DFT results

ScPdCuZn [F-43m] by r2SCAN meta-GGA => abs. cross section per particle volume (small sphere in water, 400–700 nm) 29 μm²/μm³, abs. cross section per particle volume (small sphere in water, 700–1350 nm) 2.8 μm²/μm³
MgLaZnIn2 [I-4m2] by r2SCAN meta-GGA => density of states N(E) averaged over approximately EF ± 0.2 eV 0.273 states/eV per atom
Rb3Li2GaF9 [P-3m1] by r2SCAN meta-GGA => magnetization 0.057 T, DOS spin polarization at EF -100 %
CaAuZn2 [R3m] by MS0 => density of states N(E) averaged over approximately EF ± 0.2 eV 0.444 states/eV per atom, average Fermi velocity 7.232 10⁵ m/s
Ga4BiSb3 [P-43m], wavelength: 250, thickness: 10 by DFT (PBEsol) => optical reflectivity at a wavelength of 250 nm 62 %, localized surface plasmon resonance quality factor −ε1/ε2 at 250 nm 0.80, CIE 1976 lightness (L*) 71, a* (redness/greenness) 4, CIE b* -3, chroma 4
In2Sn2O7 [Fd-3m] by r2SCAN meta-GGA => 5p-projected electron count per Sn site in the occupied bands 0.9, Sn 5p-band center vs. VBM (occupied states) -3.80 eV, 2p-projected electron count per O site in the occupied bands 5.0, O 2p-band center vs. VBM (occupied states) -2.48 eV
RbPt2F11 [Ibam] by r2SCAN meta-GGA => E_hull 4 meV/atom, cohesion energy 3.21 eV per atom, D_calc 4.53 g cm⁻³, spin-orbit-corrected formation energy per atom -1.696 eV per atom
zinc-blende AlAs, O atom occupying an As lattice site paired with a Be atom occupying an Al lattice site by r2SCAN meta-GGA => lowest energy found at a separation of 4.71 Å relative to the nearest-neighbor pair (charge state 0) 0.74 eV
Tl3CaPu2S6 [C2/m] by r2SCAN+rVV10 => avg. Bader charge (Tl) 0.60 e, avg. Bader charge (Ca) 1.51 e, avg. Bader charge (Pu) 1.90 e, avg. Bader charge (S) -1.18 e
amorphous Al0.6Ge0.4O1.7 on GaN by r2SCAN with hybrid band edges (remark: a learned potential made the glass; this method failed a lab check: barrier for electrons) => conduction band offset ΔEc (positive if lower in GaN) 1.749 eV
Y4N2S3 [Pnnm], N on the S site, site 2a at 0 0 0 by r2SCAN with HSE06 band edges => Ec − ε(+2/+3) 1.91 eV, ε(+1/+2) − Ev 0.87 eV, Ec − ε(+1/+2) 1.26 eV, ε(−1/+1) − Ev 0.93 eV, Ec − ε(−1/+1) 1.19 eV
InGaAl3N5 [Cm], O atom occupying a N lattice site (next to 2 Al, 1 Ga and 1 In), 1 in 15 by optPBE-vdW => theoretical widest band gap in the vicinity of the Fermi level 1.503 eV, theoretical gap between the highest occupied and lowest unoccupied levels 0.000 eV
InSbS3 [Pnma], In self-interstitial by r2SCAN+rVV10 with HSE06 band edges (remark: further charges may be stable) => zero-phonon transition energy for hole capture by the q = +1 defect 1.26 eV, relaxation energy E_rel (hole capture, initial charge +1) 0.40 eV, average vibrational quantum for hole capture by a center of charge +1 20 meV, classical hole capture barrier (q = +1) 0.47 eV, luminescence band maximum for radiative capture of a hole by the defect with charge +1 0.87 eV, emission FWHM at 300 K for hole capture in charge state +1 0.35 eV
Nb(S2)(P2S6) [Cmce] by r2SCAN+rVV10 shifted to the HSE06 gap => RI at 589 nm (along a) 2.64, RI at 589 nm (along b) 2.45, index of refraction for c-polarized light (589 nm) 2.31
FeCo2Rh [I4/mmm] by r2SCAN meta-GGA => density of states N(E) averaged over approximately EF ± 0.2 eV 0.690 states/eV per atom, average Fermi velocity 4.192 10⁵ m/s, degree of spin polarisation around EF -62.59 %, maximum local spin moment 3.133 μ_B
MnGa2S2Se2 [P1] by HSE06 hybrid DFT (remark: without LO-TO splitting) => highest-frequency Γ mode without LO–TO splitting 347 cm-1
Mn5Al [Cmmm] by r2SCAN meta-GGA => Vzz(Al) 0.36 ×10²¹ V/m², asymmetry parameter of the electric field gradient at Al 0.76, unsigned quadrupole coupling constant (QCC) of Al 1.27 MHz, frequency of the uppermost Al NQR line 0.351 MHz
ErSb/4H-SiC(000-1) Schottky contact by r2SCAN meta-GGA => interface energy 1.66 J/m²
FeCo5Ge3 (10-11) surface [P6_3/mcm] by r2SCAN meta-GGA => surface formation energy 1.67 J/m²
CuIn5Se8 [P-42m] by r2SCAN+rVV10 => shear modulus 18.3 GPa, elastic modulus (E) 47.0 GPa, Poisson's ratio ν 0.29, D_calc 5.48 g cm⁻³, bulk modulus 36.8 GPa, universal anisotropy index (5G_V/GR + KV/KR − 6) 1.2
alpha-SnS [Pnma], -2.25% uniaxial strain along [010] by r2SCAN meta-GGA => min. optical phonon freq. at Γ (imag. as negative) 37.28 cm-1
Y2Ru2Sn [C2/c] by r2SCAN meta-GGA => ε′(633 nm) 2.2, ε2 at 633 nm 27
Hf3Mn [Cmcm] by r2SCAN meta-GGA => total magnetic moment per atom 0.00 Bohr magnetons per atom
Fe3Ga4Ge3 [Im-3m] by r2SCAN meta-GGA => site magnetic moment (max.) 1.80 μ_B, magnetization 0.00 T, absolute DOS spin polarization at EF 0.00 %, energy change from FM to the most stable non-FM ordering -15 meV per magnetic atom
Sr2PtGa7 [P-4m2] by r2SCAN meta-GGA => formation energy -0.57 eV per atom
Ba2Sn [Pnma], Sr atom occupying a Ba lattice site, site 4c at 0.15 0.25 0.58, in the growth that favours it most by r2SCAN with HSE06 band edges => formation energy E_f of the defect with charge 0 for a Fermi level at the top of the valence band -0.02 eV
BiSb7 [Pm] by r2SCAN+rVV10 => Vzz(Bi) 8.05 ×10²¹ V/m², asymmetry parameter of the electric field gradient at Bi 0.72, unsigned quadrupole coupling constant (QCC) of Bi 82.2 MHz, frequency of the uppermost Bi NQR line 13.1 MHz
LiTaO3 [P2_13], electron carriers by HSE06 + SOC => Seebeck coefficient at 900 K and a carrier concentration of 1e+18 cm⁻³ -827 μV/K, Seebeck coefficient at 900 K and a carrier concentration of 1e+19 cm⁻³ -628 μV/K, Seebeck coefficient at 900 K and a carrier concentration of 1e+20 cm⁻³ -430 μV/K, Seebeck coefficient at 900 K and a carrier concentration of 1e+21 cm⁻³ -235 μV/K
GaAl2P3 [R3m] by r2SCAN+rVV10 => shear modulus 52 GPa, elastic modulus (E) 131 GPa
Mo3B [Cmcm], (041) surface by r2SCAN meta-GGA => surface formation energy 2.93 J/m²
Cs2KMoBrF5 [I4mm], -3% biaxial strain in the (001) plane by HSE06 hybrid DFT => maximum local spin moment 1.975 μ_B, strain energy Es 3.169 meV/atom, direction-averaged in-plane stress σip (positive for tension) -0.502 GPa
CsKRb2Li4Te4 [I4mm], +1.5% biaxial strain in the (001) plane by DFT (PBEsol) => cell volume per atom 32.0 A^3/atom